Simulation summary

Cu2SnTe3 (Imm2), -1.6% biaxial strain in the (001) plane / GGA-PBEsol (remark: without LO-TO splitting) / highest optical phonon frequency at Γ 188 cm-1
BeMg3SeTeS2 (Cm, monoclinic), +1.6% uniaxial deformation along [010], cell otherwise fixed / r²SCAN (remark: without LO-TO splitting) / highest optical phonon frequency at Γ 479 cm-1
Ga4Al2P3As3 (P-4m2, tetragonal) / r²SCAN (remark: without LO-TO splitting) / highest optical phonon frequency at Γ 442 cm-1
Sr2Ag2NiO2Se2 (I4/mmm, tetragonal) / r²SCAN (remark: without LO-TO splitting) / highest optical phonon frequency at Γ 444 cm-1
Sr5CaO6 (C2/m) / r²SCAN (remark: without LO-TO splitting) / highest optical phonon frequency at Γ 443 cm-1
Ta3AuZn2 (P4/mmm, tetragonal) / PET-OMat-S (machine-learned potential) (remark: without LO-TO splitting) / highest optical phonon frequency at Γ 218 cm-1
BaMgIn3 (I-4m2, tetragonal), (001) biaxial strain, ε = -0.5% / SevenNet-0 (machine-learned potential) (remark: without LO-TO splitting) / highest optical phonon frequency at Γ 167 cm-1
AgAu2Al (P6_3/mmc, hexagonal) / PET-OMat-S (machine-learned potential) (remark: without LO-TO splitting) / highest optical phonon frequency at Γ 252 cm-1
Pt2RhAl3 (P4/mmm) / PET-OMAD-S (machine-learned potential) (remark: without LO-TO splitting) / highest optical phonon frequency at Γ 344 cm-1